First-principles data

Calculations on Mo₂SSe₃ (P3m1) with PBE+D3(BJ) yield a unit-cell volume of 114.5 Å³, a number of formula units Z of 1 and a volume per atom of 19.08 Å³.
Calculations on BaSrSb (I4/mmm) with r2SCAN+rVV10 yield a unit-cell volume (Z = 4) of 483.0 Å³.
Calculations on ordered BeTe₀.₂₅S₀.₇₅ (P-43m) with PET-OMAD-S (machine-learned potential) yield a unit-cell volume of 128.3 Å³ and a number of atoms in the cell of 8.
With PBEsol+D3, we obtain for orthorhombic silicon diselenide (remark: doubtful: it relaxed to a cell whose proportions differ from the given one's by over 8%) a unit-cell volume of 307.0 Å³ and a number of atoms in the cell of 12.
Calculations on HgIn2S4 (Fd-3m) with GGA-PBE yield a unit-cell volume (56 atoms) of 1352 Å³ and a volume per atom of 24.13 Å³.
With DFT-LDA, we obtain for NbSiC₂ (P3m1) a unit-cell volume of 47.73 Å³ and a number of atoms in the cell of 4.
Calculations on TiAu₃ (R-3m) with r2SCAN meta-GGA yield a unit-cell volume (hexagonal axes, Z = 3) of 210.3 Å³.
Calculations on LaPt₆B₂ (P6/mmm) with r2SCAN meta-GGA yield a unit-cell volume of 151.9 Å³ and a number of formula units Z of 1.
With PET-OMAD-S (machine-learned potential), we obtain for ordered W₀.₇₅Mo₀.₂₅O₃ (Amm2) a unit-cell volume (32 atoms) of 445.5 Å³.
Calculations on PtNi3Si4 (Cmc21) with PET-OMAD-S (machine-learned potential) yield a unit-cell volume (Z = 4) of 405.0 Å³ and a volume per atom of 12.66 Å³.
With SevenNet-0 (machine-learned potential), we obtain for Ag2HgSnTe4 (Pmm2) a unit-cell volume (8 atoms) of 281.5 Å³.
With HSE06 hybrid DFT, we obtain for Ba₂MgBiSb (Pmc2₁) a unit-cell volume of 435.7 Å³, a number of atoms in the cell of 10 and a volume per atom of 43.57 Å³.